Crystal & Theory & Remark & Lattice vibrational entropy at room temperature [k_B per atom] & ZPE [meV atom⁻¹] \\
\hline
amorphous Ta$_{18}$Al$_{14.8}$O$_{67.2}$ & r2SCAN+rVV10 & a learned potential made the glass & 2.12 & 79.3 \\
amorphous GeSbSe (atomic ratio Ge:Sb:Se = 14:23:63) & r2SCAN+rVV10 & a learned potential made the glass & 5.14 & 25.0 \\
amorphous GeSbSe (atomic ratio Ge:Sb:Se = 11:25:64) & r2SCAN+rVV10 & a learned potential made the glass & 5.20 & 24.4 \\
amorphous Si0.41Ca0.25B0.19Al0.15O1.58 & r2SCAN+rVV10 & a learned potential made the glass & 1.88 & 97.7 \\